DFT results

According to DFT (r2SCAN), Y<sub>6</sub>IrO<sub>12</sub> (R-3, #148) has a largest atomic moment of 1.22 μB, a magnetisation of 0.00 T and a lead of parallel spins over the best other order of -2 meV per magnetic atom.

According to DFT (r2SCAN), CaRuPb2O6 (R-3) (+4.5% uniaxial strain along [1-100]) has a density of states within about 0.2 eV of the Fermi level of 0.210 states/eV per atom, a spin polarisation near the Fermi level of 98.45 %, a largest spin moment on one atom of 1.318 μB, an energy relative to the unstrained cell of 8.580 meV/atom and a uniaxial stress, positive in tension of 4.200 GPa.

At the DFT (r2SCAN) level, RhPd<sub>2</sub>Ag (R-3m, #166) shows a mean field temperature of 758 K, a Curie Weiss temperature of 710 K and a magnon bandwidth of 862 meV.

According to r²SCAN+rVV10, MnInAlTe<sub>4</sub> (I-4, #82) (remark: without LO-TO splitting) has a highest zone-center phonon frequency of 314 cm-1.